First-principles data

VASP (PBEsol) gives Si grown at 900 °C and doped with B to 10^19.3 cm⁻³ a log10 of the hole concentration in cm⁻³ of 19.30, an acceptor transition level relative to the VBM of 0.0263 eV, a log₁₀ solid solubility (cm⁻³) of 19.70 and a supersaturation in energy terms of -0.109 eV.
HSE (33% exact exchange) defect energies in mass action gives SnSe, doped with 10^19.55 cm⁻³ Na, grown at 550 °C with anion share 1 a log10 of the hole concentration in cm⁻³ of 19.59, a log₁₀ solid solubility (cm⁻³) of 19.76 and a supersaturation in energy terms of -0.0680 eV.
VASP (PBEsol with hybrid band edges) predicts that zinc-doped InP with a dopant concentration of 10^17.3 cm⁻³, annealed at 475 °C after growth at 950 °C, an anion share of 0.33 and a hydrogen partial pressure of 10^−1 bar has a log10 of the hole concentration in cm⁻³ of 17.27, a log10 of the compensating charge density in cm⁻³ of 14.78, a log₁₀ solid solubility (cm⁻³) of 19.66 and a supersaturation in energy terms of -0.821 eV.
VASP (PBEsol with hybrid band edges) predicts that Tl-doped SnS (10^18.8 cm⁻³) grown at 350 °C with an anion share of 1 has a log10 of the hole concentration in cm⁻³ of 18.87, an acceptor transition level relative to the VBM of 0.00175 eV, a log₁₀ solid solubility (cm⁻³) of 20.09 and a supersaturation in energy terms of -0.357 eV.
Our DFT code (r2SCAN) predicts that a 4H-SiC crystal grown at 1475 °C (anion share 1) with Al incorporated at 10^20.68 cm⁻³ has a log10 of the hole concentration in cm⁻³ of 20.68, a log10 of the compensating charge density in cm⁻³ of 17.45, a log₁₀ solid solubility (cm⁻³) of 19.89 and a supersaturation in energy terms of 0.617 eV.
VASP (PBEsol with hybrid band edges) gives Zn-doped GaP (10^18.5 cm⁻³) grown at 1000 °C with an anion share of 1 a log10 of the hole concentration in cm⁻³ of 17.82, a log₁₀ solid solubility (cm⁻³) of 19.35 and a supersaturation in energy terms of -0.348 eV.
VASP (PBEsol with hybrid band edges) predicts that Ge grown at 700 °C and doped with Ga to 10^19.8 cm⁻³ has a log10 of the hole concentration in cm⁻³ of 19.80, a log₁₀ solid solubility (cm⁻³) of 20.49 and a supersaturation in energy terms of -0.393 eV.
VASP (PBEsol with hybrid band edges) gives boron-doped Si–10% Ge alloy grown at 900 °C with a dopant concentration of 10^19.55 cm⁻³ a log10 of the hole concentration in cm⁻³ of 19.55, an acceptor transition level relative to the VBM of 0.0254 eV and a supersaturation in energy terms of 0.0910 eV.
VASP (PBEsol) gives Zn-doped GaSb (10^19.9 cm⁻³) grown at 500 °C with an anion share of 0.55 a log10 of the hole concentration in cm⁻³ of 19.90, a log10 of the compensating charge density in cm⁻³ of 13.74, a log₁₀ solid solubility (cm⁻³) of 20.57 and a supersaturation in energy terms of -0.391 eV.
VASP (PBEsol with hybrid band edges) gives BP–BAs mixed crystal with 15% BAs and Be impurities at a density of 10^19 cm⁻³ (growth conditions: 880 °C, anion share 1) a log10 of the hole concentration in cm⁻³ of 18.80, a log10 of the compensating charge density in cm⁻³ of 16.01, a log₁₀ solid solubility (cm⁻³) of 17.77 and a supersaturation in energy terms of 0.554 eV.
VASP (PBEsol with hybrid band edges) gives MoSe2, doped with 10^20.7 cm⁻³ Nb, grown at 1100 °C with anion share 0.7 a log10 of the hole concentration in cm⁻³ of 20.70 and a supersaturation in energy terms of -0.0432 eV.
VASP (PBEsol) predicts that GaSb–AlSb mixed crystal with 38% AlSb and Zn impurities at a density of 10^19.9 cm⁻³ (growth conditions: 500 °C, anion share 0.55) has a log10 of the hole concentration in cm⁻³ of 19.90, a log10 of the compensating charge density in cm⁻³ of 13.48, a log₁₀ solid solubility (cm⁻³) of 20.45 and a supersaturation in energy terms of -0.257 eV.
Our DFT code (r2SCAN) predicts that magnesium-doped GaAs with a dopant concentration of 10^16.4 cm⁻³, annealed at 400 °C after growth at 600 °C, an anion share of 0.2 and a hydrogen partial pressure of 10^−1 bar has a log10 of the hole concentration in cm⁻³ of 16.40 and a supersaturation in energy terms of -0.590 eV.
Our DFT code (r2SCAN) predicts that sodium-doped SnO with a dopant concentration of 10^17.9 cm⁻³, annealed at 275 °C after growth at 295 °C, an anion share of 1 and a hydrogen partial pressure of 10^−2.5 bar (remark: hydrogen from H2 or its compound with the anion, whichever gives it the lower chemical potential) has a log10 of the hole concentration in cm⁻³ of 19.35 and a supersaturation in energy terms of -0.156 eV.
Our DFT code (r2SCAN) gives Be-doped GaSe (10^17.5 cm⁻³) grown at 900 °C with an anion share of 0 a log10 of the hole concentration in cm⁻³ of 16.53, a log₁₀ solid solubility (cm⁻³) of 18.33 and a supersaturation in energy terms of -0.283 eV.
HSE (33% exact exchange) defect energies in mass action gives Zn-doped GaAs (10^20.45 cm⁻³) grown at 900 °C with an anion share of 0.65 a log10 of the hole concentration in cm⁻³ of 20.37, a log₁₀ solid solubility (cm⁻³) of 20.19 and a supersaturation in energy terms of 0.117 eV.
VASP (PBEsol with hybrid band edges) predicts that CuGaSe2 (dopant: Mg, doping density: 10^19/cm³, growth: 950 °C at anion share 1 and Cu share 0.6) has a log10 of the hole concentration in cm⁻³ of 18.41.
VASP (PBEsol with hybrid band edges) predicts that (Zn, Sb)-codoped GaAs (10^20.21 and 10^20.3 cm⁻³, respectively) grown at 1000 °C with anion share 0.7 under a hydrogen partial pressure of 10^−1 bar and post-annealed at 475 °C has a log10 of the hole concentration in cm⁻³ of 20.11, an acceptor transition level relative to the VBM of 0.0223 eV, a log10 of the compensating charge density in cm⁻³ of 19.47 and a supersaturation in energy terms of -0.127 eV.
VASP (PBEsol with hybrid band edges) gives P-doped ZnTe (10^18.5 cm⁻³) grown at 1000 °C with an anion share of 0.3 a log10 of the hole concentration in cm⁻³ of 18.36, a log10 of the compensating charge density in cm⁻³ of 16.25, a log₁₀ solid solubility (cm⁻³) of 19.32 and a supersaturation in energy terms of -0.420 eV.
Our DFT code (r2SCAN) gives Ta-doped WS2 (10^20.6 cm⁻³) grown at 1100 °C with an anion share of 0.8 a log10 of the hole concentration in cm⁻³ of 20.60 and a supersaturation in energy terms of -0.167 eV.
VASP (PBEsol) gives C-doped GaAs–20% GaP (doping level 10^19.2 cm⁻³) annealed at 375 °C after growth at 1000 °C in 10^−1.5 bar of hydrogen at anion share 0.8 a log10 of the hole concentration in cm⁻³ of 19.18, an acceptor transition level relative to the VBM of 0.0240 eV and a supersaturation in energy terms of 1.43 eV.
HSE06 defect energies with mass action predicts that WS2–MoS2 mixed crystal with 25% MoS2 and Nb impurities at a density of 10^20.5 cm⁻³ (growth conditions: 1100 °C, anion share 0.85) has a log10 of the hole concentration in cm⁻³ of 20.50 and a supersaturation in energy terms of -0.130 eV.
HSE (33% exact exchange) defect energies with mass action gives CuAlS2 (dopant: Be, doping density: 10^19.58/cm³, growth: 720 °C at anion share 1 and Cu share 0.95) a log10 of the hole concentration in cm⁻³ of 16.42, a log10 of the compensating charge density in cm⁻³ of 18.99 and a supersaturation in energy terms of -0.0554 eV.